| Crystal | Symmetry | Theory | Width of the hyperbolic frequency range [eV] | Average interband ε₂ between 800 and 2500 nm |
|---|---|---|---|---|
| CuZn2 | C2/m, No. 12 | r²SCAN | 0.00 | 15 |